First-principles data

According to r2SCAN+rVV10, Y6As2TeSe3 [C2/m, monoclinic] has a bulk elastic modulus of 79 GPa.